Computed values

Formula & Space group & Theory & Remark & Magnetic moment [μB per formula unit] \\
\hline
Au2NiGeO4 & P2/m, No. 10 & r2SCAN+U & - & 0.00 \\
FeSe & P42/mnm, No. 136 & r2SCAN meta-GGA & - & 0.00 \\
CoMn2Rb2O4 & C2/c, No. 15 & PBE+U & - & 0.00 \\
EuCs3Cl6 & P21/c, No. 14 & DFT (PBE) & - & 6.0 \\
VTh4S5 & R-3m, No. 166 & r2SCAN meta-GGA & - & 2.12 \\
VLuCa2O6 & P21/c, No. 14 & PBE+U & - & 0.00 \\
Hf2ScNaS6 & C2/m, No. 12 & r2SCAN meta-GGA & - & 0.00 \\
Mo2TiInO6 & Amm2, No. 38 & r2SCAN meta-GGA & - & 0.00 \\
Cd3K2CsSb3 & P63/mcm, No. 193 & r2SCAN+rVV10 & - & 0.00 \\
InAgLa2 & P4/mmm, No. 123 & r2SCAN meta-GGA & - & 0.45 \\
MnTaP & Pnma, No. 62 & r2SCAN meta-GGA & - & 0.00 \\
CsScSe2O6 & P63mc, No. 186 & DFT (PBE) & - & 0.00 \\
Ga2Al2Eu & I4/mmm, No. 139 & DFT (PBEsol) & - & 6.98 \\
W5BP3 & P63/mcm & DFT (PBE) & - & 0.00 \\
Mn6NbTa3Ti2 & I4mm, No. 107 & DFT (PBEsol) & doubtful; another spin order may be lower & 0.55 \\
Mo4N3 & P63/mmc, No. 194 & r2SCAN meta-GGA & - & 0.00 \\
AcPt2Sn2 & P21/m & r2SCAN meta-GGA & - & 0.00 \\
Fe2MnB2 & Cmmm, No. 65 & r2SCAN meta-GGA & - & 6.94 \\
Ac2GeTe7 & Cmm2 & vdW-DF3-opt2 & - & 0.00 \\
Cu4Au2O7 & C2 & r2SCAN meta-GGA & - & 0.00 \\
La2MgVO6 & P21/c & r2SCAN+U & - & 0.00 \\
Pu2ClF4 & R-3m, No. 166 & r2SCAN meta-GGA & - & 11.00 \\
Au5Tl4Te4 & C2/m, No. 12 & r2SCAN+rVV10 & - & 0.00 \\
AgYSi & P-62m, No. 189 & r2SCAN meta-GGA & - & 0.00 \\